DFT results

orthorhombic Fr2Na3Cl5 [Immm]
functional: r2SCAN+rVV10
ΔE_f: -2.13 eV atom⁻¹

rhombohedral PtAg6 [R-3m]
functional: r²SCAN
minimum Pt–Ag interatomic distance: 2.78 Å
nearest-neighbour spacing d(Ag–Ag): 2.79 Å

orthorhombic FeOTe [Cmmm]
functional: r²SCAN
Néel temperature T_N: 383 K
mean-field estimate of the ordering temperature: 562 K
bandwidth of the spin-wave dispersion: 88 meV
maximum spin wave speed c_max: 40 km/s
slowest magnon speed: 22 km/s

CaAlH5 [P21/c], at 600 K
functional: r²SCAN
cubic anharmonic force as a percentage of the harmonic force at classical thermal displacements: 26
percentage contribution of four-phonon processes to the scattering of heat-carrying phonons: 15
wave-like tunneling share of κ_L in percent: 30

tetragonal Sr4CaO5 [I4/m], calcium vacancy, in the growth that favours it most
functional: r2SCAN with HSE06 band edges
formation energy at the VBM for charge state +2: 3.01 eV
formation energy at the VBM for charge state -1: 3.78 eV
formation energy at the VBM for charge state -2: 4.94 eV

AuH3SI3 [Pc]
functional: r2SCAN+rVV10
computed E_g^SOC: 0.00 eV

orthorhombic YZrCo2Al [Imm2]
functional: r²SCAN
modulus of elasticity in shear: 43.8 GPa
Young's modulus (Y): 116 GPa
Poisson coefficient: 0.32
volumetric mass density: 6.21 g/cm³
bulk modulus of elasticity: 107 GPa
universal anisotropy index A^U: 0.57

monoclinic RbGa2I8 [C2/m]
functional: r2SCAN+rVV10
energy above hull (E_hull): 105 meV atom⁻¹
cohesive energy (E_coh): 2.32 eV atom⁻¹
volumetric mass density: 3.74 g/cm³
energy of formation including the spin-orbit interaction: -0.629 eV atom⁻¹

RbGdSe2 [R-3m], at 600 K
functional: r2SCAN+rVV10
lattice thermal conductivity along the a axis within a single 100 nm grain: 1.7 W m⁻¹ K⁻¹
κ_L ∥ b (within one 100 nm grain): 1.7 W m⁻¹ K⁻¹
c-axis lattice thermal conductivity of a single 100 nm grain: 0.88 W m⁻¹ K⁻¹

HfTiSbSe6 [P-1]
functional: r2SCAN+rVV10
ΔE_f: -0.97 eV atom⁻¹

monoclinic Sc3AsSe2 [C2/m]
functional: r²SCAN
electric field gradient V_zz at As: 0.22 ×10²¹ V/m²
η_Q(As): 0.97
size of the As NMR quadrupolar coupling C_Q: 1.64 MHz
maximum arsenic nuclear quadrupole resonance (NQR) frequency: 0.943 MHz

tetragonal Ti4TaAl5 [P4/mmm]
functional: r²SCAN
ħω_p: 4.64 eV
√⟨v_F²⟩: 4.41 ×10⁵ m/s
resistivity–mean free path product (ρλ): 10.7 ×10⁻¹⁶ Ω m²
minimum unscreened plasma frequency: 3.99 eV
maximum plasma energy ħω_p: 4.93 eV
ρλ product along the best axis: 9.19 ×10⁻¹⁶ Ω m²

perovskite DyCrO3
functional: r2SCAN+U
rms vibrational amplitude of Dy in the a direction at 298 K: 0.058 Å
r.m.s. amplitude of vibration of dysprosium parallel to the b axis at 298 K: 0.064 Å
Dy c-axis RMS displacement at 298 K: 0.064 Å
rms vibrational amplitude of Cr in the a direction at 298 K: 0.052 Å
r.m.s. amplitude of vibration of chromium parallel to the b axis at 298 K: 0.052 Å
Cr c-axis RMS displacement at 298 K: 0.053 Å

monoclinic Sr3Ti2VO9 [C2/m]
functional: r2SCAN+U
elastic modulus c11: 341 GPa
elastic modulus c12: 102 GPa
elastic modulus c13: 108 GPa
elastic modulus c22: 337 GPa
elastic modulus c23: 100 GPa
elastic modulus c33: 340 GPa

triclinic C7H12Li2O11S (001) surface [P-1], top layer 2 H, then a half-occupied layer of H and 2 O, from the bulk band edges
functional: r2SCAN+rVV10
valence band maximum below the vacuum level: 4.97 eV

Ga0.6875In0.3125P/AlP0.875As0.125 heterojunction grown on AlAs0.625P0.375(001)
functional: HSE06 + SOC
CBO (AlP0.875As0.125 relative to Ga0.6875In0.3125P): -0.568 eV
VBO (Ga0.6875In0.3125P relative to AlP0.875As0.125): 0.434 eV
computed energy gap of Ga0.6875In0.3125P: 2.111 eV
computed energy gap of AlP0.875As0.125: 1.978 eV